Computed values

When RbAg2AuS2 [C2/c] is calculated with PBEsol, the me* is 0.42 m_0.
When orthorhombic Ag4(SeO4)I2 [No. 33] is calculated with r²SCAN, the average net Bader charge per Ag atom is 0.55 e, the average net Bader charge per Se atom is 2.89 e, the average net Bader charge per I atom is -0.33 e and the average net Bader charge per O atom is -1.10 e.
When cubic Cr4PdGaS8 [No. 216] is calculated with r²SCAN, the volume is 17.9 Å³/atom.
We ran r²SCAN on zircon-type LaVO4 and found that its self-trapping energy for holes is 0.40 eV and its hole polaron level above the VBM is 0.99 eV.
When Cs3PbCe3Te8 [R-3m] is calculated with r2SCAN+rVV10, the Js is 0.018 T and the P(EF) is 96 %.
We ran HSE06 on Li2NiH6 [Fm-3m] and found that its theoretical electronic band gap is 3.27 eV.
We ran r2SCAN+SOC on hole carriers in monoclinic ScSe2 [No. 12] (remark: The undoped crystal's own electrons and holes change the coefficient by 10 μV/K or more up to 10¹⁹ per cm³ at 600 K and up to 10¹⁹ at 900 K, and the second set's often at heavier doping and lower temperature too. Those values hang on the gap, and on giving electrons and holes the same relaxation time. r2SCAN usually makes a gap too narrow. HSE06 gives these bands a gap of 0.87 eV) and found that its (S²σ/τ)_max at room temperature is 5.1 ×10¹⁰ W/(m K² s), its (S²σ/τ)_max at T = 600 K is 19 ×10¹⁰ W/(m K² s) and its (S²σ/τ)_max at T = 900 K is 36 ×10¹⁰ W/(m K² s).
When orthorhombic Cu3Se2S [No. 63] is calculated with r²SCAN, the stiffness coefficient c11 is 117 GPa, the stiffness coefficient c12 is 86.8 GPa, the stiffness coefficient c13 is 29.9 GPa, the stiffness coefficient c22 is 129 GPa, the stiffness coefficient c23 is 43.5 GPa and the stiffness coefficient c33 is 139 GPa.
When monoclinic BaGe2Sb2 [No. 12] is calculated with PBEsol, the arithmetic mean of the Voigt and Reuss shear moduli is 26.56 GPa, the VRH-averaged elastic modulus E is 66.54 GPa, the ν_VRH is 0.253, the polycrystalline longitudinal sound velocity is 3.655 km/s, the vt (polycrystal) is 2.103 km/s and the elastic Debye temperature θD is 226.1 K.
As measured, Li2CO3 (C2/c) has a refractive index of 1.43 (monoclinic, at 589 nm, lower of two listed values). When monoclinic Li2CO3 is calculated with revPBE (remark: of the electrons alone, at long wavelengths), the refractive index is 1.52 and the refractive index anisotropy (Δn) is 0.160.
When tetragonal CaRh2Zn2B [No. 123] is calculated with r²SCAN, the shear modulus G is 69.0 GPa, the Young's modulus is 175 GPa, the negative ratio of transverse to axial strain is 0.27, the crystal density is 6.81 g cm⁻³, the modulus of hydrostatic compression is 121 GPa and the universal anisotropy is 0.83.
We ran HSE06 on interstitial O in a-O-W (25 at.% W, balance O) (averaged over sites, EF = E_VBM, relative to O2 molecules) (remark: this method failed its lab check; a learned potential made the glass) and found that its E_f (q = +1) is -1.04 eV, its E_f (q = 0) is 1.02 eV, its E_f (q = -1) is 3.65 eV and its E_f (q = -2) is 5.14 eV.
When electrons in the conduction band of trigonal CaZn2Sb2 [No. 164] is calculated with HSE06+SOC, the (S²σ/τ)_max at room temperature is 17 ×10¹⁰ W/(m K² s), the (S²σ/τ)_max at T = 600 K is 46 ×10¹⁰ W/(m K² s) and the (S²σ/τ)_max at T = 900 K is 77 ×10¹⁰ W/(m K² s).
When the (10-10) surface of Yb2Sn [P63/mmc] (ending in YbSn over 2 Yb) is calculated with r²SCAN, the mean tensile surface stress (τ11 + τ22)/2 is 1.3 N/m.
We ran r2SCAN with HSE06 band edges on a Zn-on-Ge antisite defect in kesterite Ag2ZnGeSe4 (remark: further charges may be stable) and found that its number of unpaired electrons in the 0 charge state is 2, its number of unpaired electrons in the -1 charge state is 1 and its number of unpaired electrons in the -2 charge state is 0.00.
We ran HSE06 on a (001) slab of scottyite (BaCu2Si2O7) (terminated by 2 O, with BaO2 (out of BaSi2O2), O, 2 Si (out of BaSi2O2) and 2 Cu beneath, from the bulk band edges) and found that its surface electron affinity χ is 4.07 eV.
We ran PBEsol on orthorhombic PtB2 [No. 59] and found that its volume is 9.8 Å³/atom.
When tetragonal WCr4 [No. 87] is calculated with r²SCAN, the bulk modulus is 141 GPa.
We ran r²SCAN on Ni4Au3 [I4/mmm] (remark: doubtful) and found that its arithmetic mean of the Voigt and Reuss shear moduli is 41.51 GPa, its VRH-averaged elastic modulus E is 115.4 GPa, its elastic stiffness coefficient c11 is 241.3 GPa, its elastic stiffness coefficient c12 is 144.1 GPa, its elastic stiffness coefficient c13 is 161.3 GPa and its elastic stiffness coefficient c33 is 176.8 GPa.
When hexagonal Ni3InSn2 [No. 191] is calculated with r²SCAN, the crystal density is 8.60 g cm⁻³, the decomposition energy ΔEd (compound minus competing phases) is -26 meV atom⁻¹, the cohesive energy per atom is 4.05 eV atom⁻¹ and the density of states at the Fermi level is 0.33 per eV per atom.
We ran PBEsol on WNbO4 [I41md] and found that its ΔEf is -2.30 eV atom⁻¹.
We ran r²SCAN on orthorhombic Ce5P4S [No. 71] and found that its Js is 0.23 T and its P(EF) is 54 %.
When kotoite-type Ni3(BO3)2 is calculated with r2SCAN+U, the EFG tensor eigenvalue Vzz for B is 2.91 ×10²¹ V/m², the quadrupole asymmetry parameter for boron is 0.02, the B quadrupolar coupling constant CQ (absolute value) is 2.86 MHz and the maximum boron nuclear quadrupole resonance (NQR) frequency is 1.43 MHz.
We ran SevenNet-l3i5 (machine-learned potential) on Cd2OS [P3m1] (at 1 GPa) (remark: without LO-TO splitting) and found that its ω_max(Γ) is 380 cm^-1.
We ran r2SCAN+rVV10 and r2SCAN on monoclinic AgMgGaTe3 [No. 8] and found that its longitudinal e_max is 0.11 C/m2, its max. longitudinal piezo coefficient d is 2.9 pC/N, its maximum piezoelectric strain constant in shear is 7.0 pC/N, its magnitude of dh is 0.4 pC/N, its largest longitudinal open-circuit electric field per unit uniaxial stress is 31.9 mV m/N and its highest thickness coupling coefficient k_t² is 0.2 %.
When BaTiSe3 [C2221] is calculated with r2SCAN+rVV10, the Im ε_inter at ħω = 3 eV is 7.9 and the Im ε_inter at ħω = 5 eV is 6.7.
We ran r²SCAN on LaGa3 [I4/mmm] (on the lattice of YGa3) and found that its mean nearest-neighbour (NN) spacing is 2.737 Å and its La-site bond length averaged over the 12 nearest neighbours is 3.159 Å.
When a (110) slab of melilite-type Ca2ZnGe2O7 (GeO-terminated, with 2 O beneath, from the bulk band edges) is calculated with HSE06, the surface electron affinity χ is 2.39 eV.
When tetragonal BaCe2ZnS5 [No. 140] is calculated with r²SCAN, the bulk modulus is 62 GPa.
We ran r²SCAN on rhombohedral Li2BaCu2P2 [No. 166] and found that its volume is 17.4 Å³/atom.
When a (01-11) slab of trigonal Dy2O2(CN2) [No. 164] (O-terminated, with N beneath, from the bulk band edges) is calculated with HSE06 (remark: 4f levels left out), the surface electron affinity χ is 1.25 eV.
When orthorhombic BaErAgSe3 [No. 63] is calculated with r2SCAN and r2SCAN+rVV10, the ε(0) is 15.5.